Within GGA-PBEsol, Y2ScPt6Pd3 in C2/m (-1.5% equibiaxial strain in (010)) is found to have a minimum optical phonon frequency ω_min at the Γ point (imaginary modes negative) of 83.48 1/cm.
Within r²SCAN, sillimanite (Al2SiO5) in Pnma is found to have a most intense Raman peak of 962 1/cm, an area percentage of the strongest Raman peak of 17, a scattering efficiency of the strongest Raman line of 6.4 ×10⁻⁹ per cm per sr, a spectrally integrated Raman efficiency (all bands) of 39 ×10⁻⁹ per cm per sr and an average electronic contribution to the dielectric constant of 2.74.
Within r2SCAN+U+rVV10, NiCo2O6 in Cmce is found to have a V/N of 9.9 Å³ per atom.
Within r2SCAN with spin–orbit coupling, valence-band holes in Ca3BiP in Pnma (remark: The undoped crystal's own electrons and holes change the coefficient by 10 μV/K or more up to 10¹⁸ per cm³ at 900 K, and the second set's often at heavier doping and lower temperature too. Those values hang on the gap, and on giving electrons and holes the same relaxation time. r2SCAN usually makes a gap too narrow) is found to have a thermoelectric power (TEP) at 600 K with doping of 1e+18 per cubic centimetre of 543 uV/K, a thermoelectric power (TEP) at 600 K with doping of 1e+19 per cubic centimetre of 350 uV/K, a thermoelectric power (TEP) at 600 K with doping of 1e+20 per cubic centimetre of 184 uV/K and a thermoelectric power (TEP) at 600 K with doping of 1e+21 per cubic centimetre of 58 uV/K.
Ta2TiMo9 in Immm was studied in r²SCAN, where its mass per unit volume equals 11.06 g/cm^3, its mean nearest-neighbor separation equals 2.738 Å, its a equals 4.484 Å, its unit-cell parameter b equals 6.339 Å, its lattice parameter c equals 13.46 Å and its mean separation ⟨d⟩ between tantalum and its 8 closest neighbors equals 2.749 Å.
Within r2SCAN+rVV10, NaLiHfBr6 in P-31c is found to have an electric field gradient Vzz at Na of -0.082 ×10²¹ V/m², an electric field gradient asymmetry η at the sodium nucleus of 0.00, an absolute value of eQV_zz/h at the sodium nucleus of 0.206 MHz, a highest pure quadrupole resonance frequency of sodium of 0.103 MHz, an electric field gradient Vzz at Li of 0.00 ×10²¹ V/m² and an electric field gradient Vzz at Hf of -0.42 ×10²¹ V/m².
K2Fe(PO4)2 in P-3 was studied in r2SCAN+U, where its conduction-band effective mass equals 13.00 m0.
Within r2SCAN shifted to the HSE06 gap with spin–orbit coupling, Cs2TlPCl6 in Fm-3m is found to have a 589 nm absorption coefficient due to k-conserving transitions of 8.3 per μm and an ideal solar conversion efficiency of a 0.5 micron thick PV cell without phonon-assisted absorption of 27.5 %.
Within r²SCAN, Na4Ti5O12 in C2/m is found to have a calculated min. direct gap of 2.02 eV.
Within HSE06 with spin–orbit coupling, valence-band holes in Na4P2S6 in C2/m is found to have a thermoelectric power (TEP) at 300 K with doping of 1e+18 per cubic centimetre of 619 uV/K, a thermoelectric power (TEP) at 300 K with doping of 1e+19 per cubic centimetre of 421 uV/K, a thermoelectric power (TEP) at 300 K with doping of 1e+20 per cubic centimetre of 229 uV/K and a thermoelectric power (TEP) at 300 K with doping of 1e+21 per cubic centimetre of 73 uV/K.
A phosphorus vacancy (V_{P}) in Ca6Bi2AsP in P21/c was studied in r2SCAN+rVV10 with HSE06 band edges, where its number of unpaired electrons per defect of charge +2 equals 1 and its number of unpaired electrons per defect of charge +1 equals 0.00.
Within HSE06 with spin–orbit coupling, conduction-band electrons in Cu2HgSiSe4 in Pmn21 is found to have a (PF/τ)_max (900 K, abs(S) ≥ 100 μV/K) of 6.9 ×10¹⁰ W/(m K² s).